Calculated properties

FeB (Cmcm)
functional: PET-OMat-S (machine-learned potential)
cell volume (Z = 4): 63.74 Å³

Cs2LuO2F (Cmcm)
functional: HSEsol
cell volume: 525.1 Å³
number of formula units Z: 4

AlGaPN (Pm)
functional: DFT-PBEsol
cell volume: 119.4 Å³
number of formula units Z: 2

Y2P2TeSe (P-1)
functional: PET-MAD-S 1.6 (machine-learned potential)
cell volume (12 atoms): 276.8 Å³

YAuSb (F-43m)
functional: DFT-r2SCAN
cell volume: 310.7 Å³
number of atoms in the cell: 12

ZnO (F-43m)
functional: DFT-r2SCAN
cell volume: 95.06 Å³
number of atoms in the cell: 8
volume per atom: 11.88 Å³

Sr2RhTaO6 (I4/m)
functional: r2SCANh
cell volume (20 atoms): 248.4 Å³

Cs2NiPdCl6 (Fm-3m)
functional: r2SCAN+U+rVV10
cell volume: 978.8 Å³
number of atoms in the cell: 40